First-principles data

Q: What does DFT (r2SCAN) give for Fr2GeP2 [Ibam, no. 72]?
A: The r2SCAN gap without SOC is 1.30 eV.

Task: estimate the DFT (r2SCAN) result for AgTaSe3 [Cmcm, no. 63].
Answer: Ag 4d projected DOS at the Fermi level (states/eV per Ag atom) 0.010, Ta 5d projected DOS at the Fermi level (states/eV per Ta atom) 0.058 and Se 4p projected DOS at the Fermi level (states/eV per Se atom) 0.021

Task: estimate the r2SCAN with HSE06 band edges result for P vacancy in Ag3P11 [Cm] (site 4b at 0.33 0.28 0.27, in the growth that favours it most) (remark: further charges may be stable).
Answer: midgap formation energy 1.43 eV

Q: What does DFT (r2SCAN) give for CdZn4Se5 [P3m1]?
A: The effective mass of holes in the a–b plane is 0.79 m0.